First-principles data

| Formula | Space group | System | Functional | VBM depth below vacuum [eV] |
|---|---|---|---|---|
| Ti2Pt2GaSb | I-42d | (001) surface, ending in Ti2GaSb over 2 Pt, from the bulk band edges | DFT (r2SCAN) | 4.45 |
| K3GaTe3 | No. 14 | (010)-oriented surface, terminated by KTe over KTe and K, from the bulk band edges | r2SCAN+rVV10 | 4.56 |
| Cs2CuAuI6 | No. 139 | (100)-oriented surface, film 8.1 angstroms in thickness | DFT (PBEsol) | 5.92 |
| NaAuS4O14 | P21/c | (001) surface, ending in O over O, S, O, O and O, from the bulk band edges | hybrid DFT (HSE06) | 10.24 |